Fe₂Pd₈Ag (C2/m) by EAM (force field) => volume of the unit cell (22 atoms) 315.9 Å³, volume per atom 14.36 Å³
Li₂PO₂N (Cmc2₁) by r2SCAN+rVV10 => volume of the unit cell (24 atoms) 225.8 Å³
CdZn₂SSe₂ (Imm2) by hybrid DFT (HSE06) => volume of the unit cell 286.0 Å³, number of atoms in the cell 12
Mg₇RhMo₁₆O₃₂ (I-42m) by r2SCAN+U => volume of the unit cell 1364 Å³, number of formula units Z 2, volume per atom 12.18 Å³
CaAl₂O₄ (P2₁) by r2SCAN+rVV10 => volume of the unit cell 352.2 Å³, number of atoms in the cell 28, volume per atom 12.58 Å³
ScCoSi (Pnma) by MACE-MPA-0 (machine-learned potential) => volume of the unit cell (12 atoms) 174.6 Å³, volume per atom 14.55 Å³
ScCo₂B₂ (I4/mmm) by DFT (r2SCAN) => volume of the unit cell (Z = 2) 100.9 Å³, volume per atom 10.09 Å³
SrCr2V2O8 (P1) by PBE+U => volume of the unit cell 168.9 Å³, number of formula units Z 1, volume per atom 12.99 Å³
Sn₂As₂Se₅ (P-3m1) by HSE06+D3 => volume of the unit cell (9 atoms) 209.1 Å³
YCl₃ (C2/m) by DFT (r2SCAN) => volume of the unit cell 512.5 Å³, number of atoms in the cell 16, volume per atom 32.03 Å³
Cd₂Hg₂ZnS₅ (R3m) by PET-OMat-S (machine-learned potential) => volume of the unit cell (hexagonal axes) 757.6 Å³, number of formula units Z 3
BaPt2As (I-42d) by DFT (PBEsol) => volume of the unit cell 432.6 Å³, number of formula units Z 4
Cs2BeSe2 (Cmmm) by r2SCAN+rVV10 => volume of the unit cell 353.8 Å³, number of formula units Z 2
CsCl-type IrAl by hybrid DFT (HSE06) => volume of the unit cell 26.55 Å³, number of atoms in the cell 2
NaInI₄ (I-4) by SCAN+rVV10 => volume of the unit cell 544.3 Å³, number of formula units Z 2, volume per atom 45.36 Å³
Mg₄ZnCu₃ (P4/mmm) by DFT (PBEsol) => volume of the unit cell 124.2 Å³, number of atoms in the cell 8
TiNbAlC (P6₃mc) by DFT (r2SCAN) => volume of the unit cell (8 atoms) 113.3 Å³, volume per atom 14.16 Å³
ordered SrRhGe₀.₅Si₀.₅ (P4mm) by vdW-DF3-opt1 (remark: doubtful: it relaxed to a cell whose proportions differ from the given one's by over 8%) => volume of the unit cell (6 atoms) 139.4 Å³
LiScCo4Se8 (F-43m) by DFT (r2SCAN) => volume of the unit cell 1093 Å³, number of formula units Z 4
Mg2CuAu8 (Immm) by DFT (r2SCAN) => volume of the unit cell 382.1 Å³, number of formula units Z 2, volume per atom 17.37 Å³
Cs₃Sr (Pm-3m) by DFT (r2SCAN) => volume of the unit cell (Z = 1) 392.0 Å³, volume per atom 98.00 Å³
cubic Co₃O₄ by rev-vdW-DF2 => volume of the unit cell 523.0 Å³, number of formula units Z 8
Mg₃Zn₂Sn (P4/mmm) by HISS => volume of the unit cell (6 atoms) 118.9 Å³, volume per atom 19.82 Å³
TiWN₃ (Cmcm) by DFT (PBEsol) => volume of the unit cell 199.2 Å³, number of formula units Z 4
InGeSbO₆ (P312) by hybrid DFT (HSE06) => volume of the unit cell 101.6 Å³, number of atoms in the cell 9
AgCuAl₂Se₄ (I-42m) by HISS+SOC => volume of the unit cell (Z = 2) 368.6 Å³
BaLa₄Mg (P4/mmm) by DFT (r2SCAN) => volume of the unit cell 231.7 Å³, number of atoms in the cell 6
Sr2LaF8 (Immm) by PET-MAD-S 1.6 (machine-learned potential) => volume of the unit cell 296.7 Å³, number of formula units Z 2, volume per atom 13.48 Å³
YInAlN₃ (Imm2) by MACE-MPA-0 (machine-learned potential) => volume of the unit cell (Z = 2) 146.9 Å³
TaNb₂C₂HS (P-3m1) by DFT (r2SCAN) => volume of the unit cell (Z = 2) 171.8 Å³
HoIn₂O₄Cl (P4/mmm) by DFT (r2SCAN) (remark: doubtful: the cell isn't fully relaxed) => volume of the unit cell (Z = 1) 128.6 Å³, volume per atom 16.07 Å³
CeH2P2O6 (P-3m1) by MACE-MPA-0+D3(BJ) (machine-learned potential) => volume of the unit cell 163.7 Å³, number of atoms in the cell 11, volume per atom 14.89 Å³